Computed values

r2SCAN predicts that BaBiMgF7 (P21/c) has a formation energy relative to the convex hull of 43 meV/atom, an E_coh per atom of 4.65 eV atom⁻¹, a density of 5.71 g/cc and a formation enthalpy with spin-orbit coupling of -3.376 eV atom⁻¹.
r2SCAN+rVV10 gives Rb3BrF2 (Immm) a formation energy relative to the convex hull of 27 meV/atom, an E_coh per atom of 3.54 eV atom⁻¹ and a density of 3.61 g/cc.
r2SCAN+rVV10 gives Fr3AuCl2 (Immm) a formation energy relative to the convex hull of 70 meV/atom, a density of 5.76 g/cc and a formation enthalpy with spin-orbit coupling of -1.518 eV atom⁻¹.
r2SCAN predicts that NaAlGe2O6 (C2/c) has a formation energy relative to the convex hull of 27 meV/atom, an E_coh per atom of 5.18 eV atom⁻¹ and a density of 3.73 g/cc.
r2SCAN+rVV10 gives KHgAuS2 (P2/c) a formation energy relative to the convex hull of 33 meV/atom, an E_coh per atom of 2.91 eV atom⁻¹, a density of 6.48 g/cc and a formation enthalpy with spin-orbit coupling of -0.580 eV atom⁻¹.
r2SCAN gives RbUIrO6 (Imma) a formation energy relative to the convex hull of 61 meV/atom, an E_coh per atom of 5.51 eV atom⁻¹, a density of 6.81 g/cc and a formation enthalpy with spin-orbit coupling of -2.177 eV atom⁻¹.
r2SCAN predicts that LiCe2CuO2Te2 (P-4m2) has a formation energy relative to the convex hull of 9 meV/atom, an E_coh per atom of 5.19 eV atom⁻¹, a density of 6.48 g/cc and a formation enthalpy with spin-orbit coupling of -2.231 eV atom⁻¹.
r2SCAN+U predicts that CaNi(SeO4)2 (R-3) has a formation energy relative to the convex hull of 91 meV/atom and a density of 4.42 g/cc.
r2SCAN+U predicts that Ba4Co2NbMoO12 (Cmmm) has a formation energy relative to the convex hull of 19 meV/atom and a density of 6.54 g/cc.
r2SCAN+U predicts that ZnV2O4 (Cm) has a formation energy relative to the convex hull of 73 meV/atom and a density of 5.12 g/cc. As measured, ZnV2O4 (spinel, Fd-3m) has a density of 5.16 g/cm³ (X-ray density).
r2SCAN+rVV10 predicts that SrSiS3 (P21/c) has a formation energy relative to the convex hull of 91 meV/atom, an E_coh per atom of 4.63 eV atom⁻¹ and a density of 2.62 g/cc.
r2SCAN+rVV10 predicts that Mg2AtBr3 (P-3m1) has a formation energy relative to the convex hull of 19 meV/atom, a density of 4.64 g/cc and a formation enthalpy with spin-orbit coupling of -1.461 eV atom⁻¹.
r2SCAN+rVV10 predicts that K2Cd3Cl8 (C2/m) has a formation energy relative to the convex hull of 26 meV/atom, an E_coh per atom of 2.96 eV atom⁻¹ and a density of 3.14 g/cc.
r2SCAN+rVV10 gives Cs2TcI5Cl (I4mm) a formation energy relative to the convex hull of 16 meV/atom, an E_coh per atom of 2.98 eV atom⁻¹, a density of 4.81 g/cc and a formation enthalpy with spin-orbit coupling of -1.108 eV atom⁻¹.
r2SCAN+rVV10 predicts that CsKSnSe2S (C2/m) has a formation energy relative to the convex hull of 4 meV/atom, an E_coh per atom of 3.37 eV atom⁻¹, a density of 3.81 g/cc and a formation enthalpy with spin-orbit coupling of -1.094 eV atom⁻¹.
r2SCAN predicts that lanthanum heptatantalate (P-6c2) has a formation energy relative to the convex hull of 0.0 meV/atom, an E_coh per atom of 7.42 eV atom⁻¹, a density of 8.40 g/cc and a formation enthalpy with spin-orbit coupling of -3.208 eV atom⁻¹.
r2SCAN gives MgB4 (Pnma) a formation energy relative to the convex hull of 0.0 meV/atom, an E_coh per atom of 5.47 eV atom⁻¹ and a density of 2.53 g/cc. When MgB4 (Pnma) is measured, the density is 2.495 g/cm³ (pycnometry).
r2SCAN+U predicts that LiCd2CrF8 (Cmmm) has a formation energy relative to the convex hull of 48 meV/atom and a density of 4.61 g/cc.
r2SCAN+rVV10 gives NaAu2PSe4 (I222) a formation energy relative to the convex hull of 58 meV/atom, an E_coh per atom of 3.20 eV atom⁻¹, a density of 6.30 g/cc and a formation enthalpy with spin-orbit coupling of -0.300 eV atom⁻¹.
r2SCAN predicts that ZnBeCr4S8 (F-43m) has a formation energy relative to the convex hull of 4 meV/atom, an E_coh per atom of 4.14 eV atom⁻¹ and a density of 3.76 g/cc.
r2SCAN+rVV10 predicts that RbCuZnSe2 (Cmme) has a formation energy relative to the convex hull of 49 meV/atom, an E_coh per atom of 3.22 eV atom⁻¹ and a density of 4.92 g/cc.
r2SCAN+rVV10 gives PdAuBr4 (P-1) a formation energy relative to the convex hull of 50 meV/atom, an E_coh per atom of 2.59 eV atom⁻¹, a density of 6.27 g/cc and a formation enthalpy with spin-orbit coupling of -0.220 eV atom⁻¹.
r2SCAN gives Ba6PtCu (P-31c) a formation energy relative to the convex hull of 32 meV/atom, an E_coh per atom of 2.99 eV atom⁻¹, a density of 4.38 g/cc and a formation enthalpy with spin-orbit coupling of -0.252 eV atom⁻¹.
r2SCAN predicts that CaLa2Ru (C2/m) has a formation energy relative to the convex hull of 34 meV/atom, an E_coh per atom of 4.27 eV atom⁻¹ and a density of 5.39 g/cc.
r2SCAN+rVV10 gives Cs3La3PuTe8 (R-3m) a formation energy relative to the convex hull of 57 meV/atom, an E_coh per atom of 4.18 eV atom⁻¹, a density of 5.14 g/cc and a formation enthalpy with spin-orbit coupling of -1.598 eV atom⁻¹.
r2SCAN+rVV10 predicts that Li2Y2USe6 (C2/m) has a formation energy relative to the convex hull of 27 meV/atom, an E_coh per atom of 4.92 eV atom⁻¹, a density of 5.42 g/cc and a formation enthalpy with spin-orbit coupling of -1.815 eV atom⁻¹.
r2SCAN+rVV10 gives Bi5Al3Br12 (R-3c) a formation energy relative to the convex hull of 14 meV/atom, an E_coh per atom of 2.99 eV atom⁻¹, a density of 5.17 g/cc and a formation enthalpy with spin-orbit coupling of -0.906 eV atom⁻¹.
r2SCAN+U gives CuFeCrO4 (P4122) a formation energy relative to the convex hull of 59 meV/atom and a density of 5.38 g/cc.
r2SCAN predicts that BiCuO2 (Immm) has a formation energy relative to the convex hull of 95 meV/atom, an E_coh per atom of 3.89 eV atom⁻¹, a density of 7.67 g/cc and a formation enthalpy with spin-orbit coupling of -0.809 eV atom⁻¹.
r2SCAN+rVV10 predicts that Tl2ZnI4 (P21) has a formation energy relative to the convex hull of 1 meV/atom, an E_coh per atom of 2.45 eV atom⁻¹, a density of 6.02 g/cc and a formation enthalpy with spin-orbit coupling of -0.653 eV atom⁻¹.
r2SCAN gives Gd2Mo3O12 (C2/c) a formation energy relative to the convex hull of 0.0 meV/atom, an E_coh per atom of 6.17 eV atom⁻¹ and a density of 5.64 g/cc. When Gd2Mo3O12 (phase not stated) is measured, the density is 4.6 g/cm³.
r2SCAN+U predicts that Ba6Cu11F34 (P-1) has a formation energy relative to the convex hull of 0.0 meV/atom and a density of 5.23 g/cc.